{"formula": "Rb2PuO4", "sg": "I4/mmm", "xc": "r2SCAN", "CBM effective mass [m_0]": 4.10}
{"formula": "La3O3Se", "sg": "R-3", "xc": "r2SCAN", "CBM effective mass [m_0]": 0.92}
{"formula": "Sr4TeSe3", "sg": "Imma", "xc": "MS0", "CBM effective mass [m_0]": 0.39}
{"formula": "Gd3CmZr4O14", "sg": "R-3m, No. 166", "xc": "r2SCAN", "CBM effective mass [m_0]": 0.76}
{"formula": "Ba2ZnSi2S7", "sg": "C2/c, No. 15", "xc": "r²SCAN+rVV10", "CBM effective mass [m_0]": 0.61}
{"formula": "CaMg2Al2Se6", "sg": "P1", "xc": "optB86b-vdW", "CBM effective mass [m_0]": 0.29}
{"formula": "Sc6ZnGeN8", "sg": "P-42m, No. 111", "xc": "r²SCAN+D3(BJ)", "CBM effective mass [m_0]": 0.46}
{"formula": "AgB12H12", "sg": "P-1, No. 2", "xc": "r²SCAN+rVV10", "CBM effective mass [m_0]": 2.40}
{"formula": "KScGeS4", "sg": "P21/m", "xc": "r²SCAN+rVV10", "CBM effective mass [m_0]": 1.10}
{"formula": "NaGeH", "sg": "P21/m, No. 11", "xc": "r2SCAN", "CBM effective mass [m_0]": 0.12}
{"formula": "NaHSe", "sg": "P21/m, No. 11", "case": "[001], [010] shear strain component = +0.75%", "xc": "TASK", "CBM effective mass [m_0]": 0.73}
{"formula": "TiSiS4", "sg": "I41/amd, No. 141", "xc": "PBEsol", "CBM effective mass [m_0]": 1.19}
{"formula": "K2SrThSe4", "sg": "P2/m, No. 10", "xc": "r²SCAN+rVV10", "CBM effective mass [m_0]": 0.82}
{"formula": "ScPuF6", "sg": "Fm-3m, No. 225", "xc": "r2SCAN", "CBM effective mass [m_0]": 16.00}
{"formula": "KTl3(SeO3)2", "sg": "P-3m1, No. 164", "xc": "r2SCAN", "CBM effective mass [m_0]": 1.10}
{"formula": "Sr2GeSb2", "sg": "P21/c", "xc": "r²SCAN+rVV10", "CBM effective mass [m_0]": 0.43}
{"formula": "Na4AgF4Br", "sg": "Cm", "xc": "PBEsol", "CBM effective mass [m_0]": 0.51}
{"formula": "TlSc3(BO3)4", "sg": "R32, No. 155", "xc": "r2SCAN", "CBM effective mass [m_0]": 0.79}
{"formula": "Pb2Cd2S3Se", "sg": "R3m", "xc": "r2SCAN", "CBM effective mass [m_0]": 0.23}
{"formula": "Ba3P2S8", "sg": "P-3m1", "xc": "r²SCAN+rVV10", "CBM effective mass [m_0]": 0.50}
{"formula": "C22H10Br2F4", "sg": "P-1, No. 2", "xc": "r²SCAN+rVV10", "CBM effective mass [m_0]": 9.80}
{"formula": "Cu2Al2TeS3", "sg": "C2, No. 5", "xc": "r²SCAN, without spin-orbit coupling, over all directions", "CBM effective mass [m_0]": 0.30}
{"formula": "Al3InSe10", "sg": "P1, No. 1", "xc": "r²SCAN+D3(BJ)", "CBM effective mass [m_0]": 0.90}
{"formula": "Li4PmDy3Se8", "sg": "R-3m", "xc": "r2SCAN", "CBM effective mass [m_0]": 0.49}